Calculated properties

Within r²SCAN+rVV10, PtCoO2(01-12) (R-3m)/BP(111)B (F-43m) (remark: this method failed a lab check: work of separation) is found to have a W_sep of 2.20 J m-2.

Ta(100) (Im-3m)/AgGaS2(110) (I-42d) was studied in r²SCAN+rVV10 (remark: this method failed a lab check: work of separation), where its W_sep equals 3.24 J m-2.

TiW(110) (Fd-3m) [bcc (110)]/Ru2Si(001) (Pnma), fit 2 was studied in r²SCAN+rVV10, where its W_sep equals 4.80 J m-2, its shortest interatomic distance across the interface equals 2.40 Å and its contact potential difference Φ(film) − Φ(substrate) equals -0.0576 eV.

Sb2Te(0001) (P-3m1)/La2Zr2O7(110) (Fd-3m) was studied in r²SCAN+rVV10 (remark: this method failed a lab check: work of separation), where its W_sep equals 0.28 J m-2.

GdTaO4(001) (P2/c)/BeSe(110) (F-43m) was studied in r²SCAN+rVV10, where its W_sep equals 1.10 J m-2, its shortest interatomic distance across the interface equals 1.61 Å and its interfacial dipole equals -1.77 eV.

Na(111) (Im-3m)/AlB2(0001) (P6/mmm), fit 2 was studied in r²SCAN+rVV10, where its W_sep equals 1.92 J m-2, its shortest interatomic distance across the interface equals 2.70 Å and its contact potential difference Φ(film) − Φ(substrate) equals -3.42 eV.

Within r²SCAN+rVV10, MnO2(100) (P4_2/mnm)/CdSiAs2(110) (I-42d) is found to have a W_sep of 1.31 J m-2, a shortest interatomic distance across the interface of 1.67 Å and an interfacial dipole of 2.15 eV.

Within r²SCAN+rVV10, HfSiO4(110) (I4_1/amd)/TeO2(101) (P4_12_12) is found to have a W_sep of 0.58 J m-2, a shortest interatomic distance across the interface of 2.05 Å and an interfacial dipole of 0.73 eV.